- Pd3Be2I in #139: DFT (r2SCAN) unit cell volume (Z = 4) 403.4 Å³
- In2AsP in #123: rVV10 cell volume 92.12 Å³, number of formula units Z 1
- Ag2In3 in #12: DFT (PBEsol) unit cell volume (10 atoms) 209.9 Å³, volume per atom 20.99 Å³
- CsKScBiTe4 in #10: DFT (LDA) unit cell volume 276.0 Å³, number of atoms in the cell 8
- Ag3Sn5 in #8: DFT (PBEsol) unit cell volume (16 atoms) 371.4 Å³, volume per atom 23.21 Å³
- Zr2Pd3Ag in #99: DFT (LDA) unit-cell volume 100.4 Å³, number of formula units Z 1
- lithium peroxide in #71: DFT (r2SCAN) unit cell volume (8 atoms) 67.44 Å³
- YP5 in P21/m: r2SCAN+D3(BJ)-ATM cell volume (12 atoms) 241.6 Å³
- potassium hexahydridosilicate in #164: PET-OMAD-S (machine-learned potential) unit cell volume 106.8 Å³, number of atoms in the cell 9
- GaTi3N4 in #156: DFT (r2SCAN) cell volume 163.5 Å³, number of formula units Z 2
- K4HClBr2 in #10: DFT (r2SCAN) unit cell volume (8 atoms) 256.0 Å³
- TaMoS3Se in #156: rev-vdW-DF2 volume of the unit cell (6 atoms) 115.4 Å³
- SrAgSF in #129: DFT (PBEsol) volume of the conventional unit cell 145.5 Å³, number of formula units Z 2
- MgSnSb2 in #160: DFT (LDA) cell volume V (hexagonal axes, Z = 3) 401.0 Å³
- InGa2As3 in #156: PBEsol+D4 cell volume (6 atoms) 143.8 Å³, volume per atom 23.97 Å³
- ordered In0.5Al0.5Se in #140: SG4 conventional cell volume (16 atoms) 391.2 Å³
- CsCuCd2Se3 in #131: hybrid DFT (HSE06) cell volume 406.4 Å³, number of formula units Z 2
- Cu2SnSTe2 in #36: hybrid DFT (HSE06) volume of the unit cell (24 atoms) 621.4 Å³
- Ba4CdRu3O12 in #12: DFT (r2SCAN) unit cell volume (Z = 2) 582.8 Å³, volume per atom 14.57 Å³
- Ag3PSe4 in #31: DFT (r2SCAN) unit cell volume 390.1 Å³, number of atoms in the cell 16
- Cs3Cl2Br in #164: DFT (PBEsol) volume of the conventional unit cell 256.4 Å³, number of atoms in the cell 6, volume per atom 42.73 Å³
- Sc6ReO12 in #148: hybrid DFT (HSE06) volume of the conventional unit cell (hexagonal axes, Z = 3) 642.5 Å³
- Li2CdSiS4 in I-4: DFT (PBEsol) unit cell volume 326.9 Å³, number of formula units Z 2, volume per atom 20.43 Å³
- YAg2ScO4 in #164: DFT (r2SCAN) cell volume V (8 atoms) 121.2 Å³
- Heusler ThAu2In: DFT (r2SCAN) unit cell volume 364.8 Å³, number of formula units Z 4
- Eu2Zn2As3 in #12: DFT (PBE) volume of the unit cell (28 atoms) 644.6 Å³
- TiNiP in #62: SevenNet-l3i5 (machine-learned potential) cell volume 149.5 Å³, number of atoms in the cell 12
- ThTlCuSe3 in #63: MACE-MPA-0 (machine-learned potential) unit cell volume (24 atoms) 683.2 Å³
- AuAg in Pm: MACE-MPA-0 (machine-learned potential) cell volume 107.8 Å³, number of atoms in the cell 6
- KBa5Hf4OsTcO18 in P2/m: DFT (r2SCAN) unit cell volume (30 atoms) 417.6 Å³
- Nd2Co12P7 in #174: DFT (r2SCAN) volume of the conventional unit cell (Z = 1) 257.2 Å³, volume per atom 12.25 Å³
- NaTlCl4 in #125: DFT (r2SCAN) unit-cell volume (Z = 2) 350.0 Å³